Calculated properties

quadruple perovskite Cu<sub>3</sub>Mn<sub>4</sub>ThO<sub>12</sub> by r²SCAN -> shear modulus G 99 GPa, Young's modulus 260 GPa
HfZrPt<sub>6</sub> (P4/mmm, No. 123) by r²SCAN -> mean Bader basin volume V<sub>Bader</sub> of Hf 11.4 Å3, mean Bader basin volume V<sub>Bader</sub> of Zr 11.4 Å3, mean Bader basin volume V<sub>Bader</sub> of Pt 17.8 Å3
InAl3P3Sb (R3m) by r²SCAN -> unit cell dimension a 4.066 Å, unit-cell parameter c 40.01 Å, volumetric mass density 3.569 g cm⁻³, mean nearest-neighbour (NN) spacing 2.432 Å
Y<sub>3</sub>Mg<sub>3</sub>CuAgAl (P-6, No. 174) by r²SCAN -> enthalpy of formation -0.28 eV atom⁻¹
Ni2AlO2(BO3) (Pbam) by r2SCAN+U shifted to the HSE06 gap -> a-axis refractive index at 589 nm 1.92, refractive index along the b axis at 589 nm 1.88, refractive index n<sub>c</sub> at 589 nm 1.82
RaOs<sub>2</sub>F<sub>12</sub> (P-1, No. 2) by r2SCAN+rVV10 -> exfoliation energy 16.8 meV Å⁻², E<sub>exfoliation</sub> 28 meV per atom, monolayer E<sub>vac</sub> − E<sub>VBM</sub> 8.68 eV
Ca<sub>5</sub>In<sub>2</sub>N<sub>4</sub> (Cmce, No. 64) by r²SCAN -> principal EFG component V<sub>zz</sub> at the In site 12.1 ×10²¹ V/m², In quadrupolar asymmetry parameter η<sub>Q</sub> 0.57, modulus of the indium nuclear quadrupole coupling e²Qq/h 227 MHz, In NQR frequency ν<sub>NQR</sub> (highest line) 36.8 MHz
LaGaN(10-11) (R-3m, No. 166), Ga-terminated, with N beneath by r²SCAN -> vertical relaxation of surface gallium (negative towards the centre of the slab) 0.16 Å